Calculations on cubic CrN with r2SCAN shifted to the HSE06 gap yield a direct absorption at 589 nm of 9.5 per μm and an efficiency of an ideal solar cell 0.5 μm thick by direct absorption of 17.9 %.
With r2SCAN shifted to the HSE06 gap + spin-orbit coupling, we obtain for Sr₃LaBi₃ [#198] a direct absorption at 589 nm of 39 per μm and an efficiency of an ideal solar cell 0.5 μm thick by direct absorption of 19.6 %.
Calculations on Cs2TlAsBr6 [Fm-3m] with r2SCAN shifted to the HSE06 gap + spin-orbit coupling yield a direct absorption at 589 nm of 13 per μm and an efficiency of an ideal solar cell 0.5 μm thick by direct absorption of 22.3 %.
Calculations on RbC₆O₂Br₄ [#19] with r2SCAN shifted to the HSE06 gap yield a direct absorption at 589 nm of 0.00 per μm.
Calculations on TiNiIrGa [#216] with r2SCAN shifted to the HSE06 gap yield a direct absorption at 589 nm of 37 per μm and an efficiency of an ideal solar cell 0.5 μm thick by direct absorption of 26.8 %.
With r2SCAN shifted to the HSE06 gap, we obtain for CeRhTe [F-43m] a direct absorption at 589 nm of 13 per μm and an efficiency of an ideal solar cell 0.5 μm thick by direct absorption of 24.9 %.
With r2SCAN shifted to the HSE06 gap + spin-orbit coupling, we obtain for KBaHgBi [F-43m] a direct absorption at 589 nm of 66 per μm and an efficiency of an ideal solar cell 0.5 μm thick by direct absorption of 24.0 %.
With r2SCAN+rVV10 shifted to the HSE06 gap, we obtain for NaPuCl₆ [#225] a direct absorption at 589 nm of 1.2 per μm and an efficiency of an ideal solar cell 0.5 μm thick by direct absorption of 19.8 %.